DFT results

Ba3Te2S (P-3m1), holes; HSE06 with spin–orbit coupling; S (900 K, doping 1e+18 cm⁻³) 618 μV K⁻¹; S (900 K, doping 1e+19 cm⁻³) 421 μV K⁻¹; S (900 K, doping 1e+20 cm⁻³) 239 μV K⁻¹; S (900 K, doping 1e+21 cm⁻³) 114 μV K⁻¹
Li$_{8}$N$_{2}$Te (#109), free holes; r2SCAN with spin–orbit coupling; S (900 K, doping 1e+18 cm⁻³) 809 μV K⁻¹; S (900 K, doping 1e+19 cm⁻³) 610 μV K⁻¹; S (900 K, doping 1e+20 cm⁻³) 413 μV K⁻¹; S (900 K, doping 1e+21 cm⁻³) 221 μV K⁻¹
beta-LiO$_{2}$Rh, free holes; HSE06 with spin–orbit coupling; S (900 K, doping 1e+18 cm⁻³) 917 μV K⁻¹; S (900 K, doping 1e+19 cm⁻³) 719 μV K⁻¹; S (900 K, doping 1e+20 cm⁻³) 520 μV K⁻¹; S (900 K, doping 1e+21 cm⁻³) 322 μV K⁻¹
Ag2HgGeSe2S2 (Fmm2), electrons; HSE06 with spin–orbit coupling; S (900 K, doping 1e+18 cm⁻³) -359 μV K⁻¹; S (900 K, doping 1e+19 cm⁻³) -191 μV K⁻¹; S (900 K, doping 1e+20 cm⁻³) -75 μV K⁻¹